Simulation summary

[r2SCAN+rVV10] YPSe₃ in P2₁/c: unit cell volume = 492.8 Å³, number of formula units Z = 4, volume per atom = 24.64 Å³
[PET-OMat-S (machine-learned potential)] SnGe₉ in Imm2: volume of the unit cell = 502.8 Å³, number of formula units Z = 2
[r2SCAN+U] Bi₄Mn₆O₁₉ in I23: unit cell volume (58 atoms) = 648.4 Å³
[DFT-PBEsol] Cr₄Sn in I4/m: volume of the unit cell (Z = 2) = 127.8 Å³
[r2SCAN+rVV10] RaCaMgP₂ in Cmc2₁: unit cell volume = 542.0 Å³, number of atoms in the cell = 20
[DFT (r2SCAN)] SrFe₂Sb₂ in I4/mmm: cell volume V (10 atoms) = 243.3 Å³
[r2SCAN+rVV10] PtMoO₅ in P-1: cell volume (14 atoms) = 154.7 Å³
[DFT (r2SCAN)] Hf₂SnSiO₈ in Cmmm: cell volume V (24 atoms) = 266.8 Å³
[DFT (r2SCAN)] Cs3KPb4O6 in R3: conventional cell volume (hexagonal axes) = 1094 Å³, number of atoms in the cell = 42
[DFT-PBEsol] Heusler MnRh2Sn in Fm-3m: unit cell volume = 238.9 Å³, number of atoms in the cell = 16
[r2SCAN+rVV10] In₆WO₁₂ in R-3: volume of the conventional unit cell (hexagonal axes) = 696.5 Å³, number of atoms in the cell = 57
[DFT (r2SCAN)] DyPtGe₂ in Immm: unit cell volume = 615.0 Å³, number of atoms in the cell = 32